Calculated properties

Task: estimate the r²SCAN result for rock-salt tin antimonide.
Answer: unit cell volume (Z = 4) 231.0 Å³

Q: What does PBEsol give for orthorhombic Mn₃RuV₄ [Pmmm, No. 47]?
A: The unit cell volume is 95.00 Å³ and the number of atoms in the cell is 8.

Q: What does r2SCAN+rVV10 give for tetragonal Ba₂CuO₁₀Ta₃ [P4/mmm, No. 123]?
A: The unit cell volume is 251.8 Å³ and the number of formula units Z is 1.

Task: estimate the PBE+D3(BJ) result for trigonal HfS₄Zr [P-3m1, No. 164].
Answer: unit cell volume 129.9 Å³, number of formula units Z 1 and volume per atom 21.65 Å³

Task: estimate the r²SCAN result for tetragonal FeMnPd₂ [I4/mmm, No. 139].
Answer: unit cell volume (8 atoms) 115.1 Å³

Q: What does r²SCAN give for orthorhombic Co₂N₃Si [Cmc2₁, No. 36]?
A: The unit cell volume (24 atoms) is 244.1 Å³ and the volume per atom is 10.17 Å³.

Task: estimate the rev-vdW-DF2 result for MoTeSe [P-3m1].
Answer: unit cell volume (Z = 2) 137.3 Å³

Q: What does r2SCAN+U give for cubic F₆InPu [Fm-3m, No. 225]?
A: The unit cell volume (32 atoms) is 667.2 Å³ and the volume per atom is 20.85 Å³.

Task: estimate the PBEsol result for tetragonal F₄MgZn [I4₁md, No. 109].
Answer: unit cell volume 271.2 Å³ and number of formula units Z 4

Q: What does r²SCAN give for Ca4InSb [Pmn21]?
A: The unit cell volume is 389.8 Å³ and the number of atoms in the cell is 12.

Q: What does HSE06 give for tetragonal Al₃Ga₂Sb₅ [I-4m2, No. 119]?
A: The unit cell volume is 583.8 Å³, the number of atoms in the cell is 20 and the volume per atom is 29.19 Å³.

Task: estimate the r²SCAN result for Sc3As2 [Pnma].
Answer: unit cell volume (20 atoms) 411.0 Å³

Task: estimate the r²SCAN result for tetragonal Au₂BiTb₅ [I4/mcm, No. 140].
Answer: unit cell volume 867.5 Å³ and number of formula units Z 4

Q: What does PBEsol give for tetragonal Bi₂HfSb₄Sr [P4/mmm, No. 123]?
A: The unit cell volume is 217.3 Å³ and the number of atoms in the cell is 8.

Task: estimate the PBEsol result for Y8Al [I4/mmm].
Answer: unit cell volume 519.5 Å³ and number of formula units Z 2

Task: estimate the r²SCAN result for tetragonal Si₇Sn₃ [I-4m2, No. 119].
Answer: unit cell volume 480.5 Å³ and number of formula units Z 2

Task: estimate the MACE-MPA-0 (machine-learned potential) result for tetragonal S₅TaV [I4mm, No. 107].
Answer: unit cell volume (Z = 2) 454.5 Å³

Task: estimate the PET-OMat-S (machine-learned potential) result for orthorhombic Cd₂Hg₂MgTe₅ [Imm2, No. 44].
Answer: unit cell volume 724.0 Å³ and number of atoms in the cell 20

Q: What does PET-OMAD-S (machine-learned potential) give for orthorhombic BaCaGa₄O₈ [Imm2, No. 44]?
A: The unit cell volume (28 atoms) is 388.1 Å³ and the volume per atom is 13.86 Å³.

Task: estimate the HSE06 result for tetragonal Ga₂LaSc₂ [I4/mmm, No. 139].
Answer: unit cell volume (Z = 2) 243.4 Å³

Task: estimate the r2SCAN+rVV10 result for orthorhombic GeIn₂PtS₅ [Cmcm, No. 63].
Answer: unit cell volume (36 atoms) 739.4 Å³

Task: estimate the LDA result for CS2 [R-3c].
Answer: unit cell volume (hexagonal axes, Z = 24) 1600 Å³

Q: What does PBEsol give for tetragonal GeSi₃Ta₂ [P4/nmm, No. 129]?
A: The unit cell volume is 177.1 Å³, the number of formula units Z is 2 and the volume per atom is 14.75 Å³.

Task: estimate the r²SCAN result for PdAg [P63/mmc].
Answer: unit cell volume 63.88 Å³, number of atoms in the cell 4 and volume per atom 15.97 Å³